Computed values

* ReO3-type titanous fluoride: PBEsol (remark: without LO-TO splitting) maximum zone-center phonon frequency (no LO-TO splitting) 514 cm-1